First-principles data

amorphous Si80Na15Zn5 oxide
functional: r²SCAN+rVV10
remark: a learned potential made the glass
vibrational entropy at 300 K: 1.90 k_B per atom
zero-point energy: 97.9 meV/atom

amorphous Hf50Zr27Al13Nb10 oxide
functional: r²SCAN+rVV10
remark: a learned potential made the glass
vibrational entropy at 300 K: 2.27 k_B per atom
zero-point energy: 70.9 meV/atom

glassy (Al₂O₃)₀.₄₀₇(BaO)₀.₅₁₉(B₂O₃)₀.₀₇₄
functional: r²SCAN+rVV10
remark: a learned potential made the glass
vibrational entropy at 300 K: 2.38 k_B per atom
zero-point energy: 79.7 meV/atom

glassy (ZnO)₀.₆₂₂(SnO₂)₀.₂₆₇(Ga₂O₃)₀.₁₁₁
functional: r²SCAN+rVV10
remark: a learned potential made the glass
vibrational entropy at 300 K: 2.60 k_B per atom
zero-point energy: 63.6 meV/atom

glassy Ge₅₀Si₂₀Se₃₀ (at.%)
functional: r²SCAN+rVV10
remark: a learned potential made the glass
vibrational entropy at 300 K: 4.04 k_B per atom
zero-point energy: 35.8 meV/atom

glassy Ge₁₂As₁₅Te₁₀Se₆₃
functional: r²SCAN+rVV10
remark: a learned potential made the glass
vibrational entropy at 300 K: 5.12 k_B per atom
zero-point energy: 25.9 meV/atom

glassy (ZrO₂)₀.₅₅₆(HfO₂)₀.₃₃₃(La₂O₃)₀.₁₁₁
functional: r²SCAN+rVV10
remark: a learned potential made the glass
vibrational entropy at 300 K: 2.51 k_B per atom
zero-point energy: 64.2 meV/atom

amorphous Ge19As17S33Se31
functional: r²SCAN+rVV10
remark: a learned potential made the glass
vibrational entropy at 300 K: 4.32 k_B per atom
zero-point energy: 34.6 meV/atom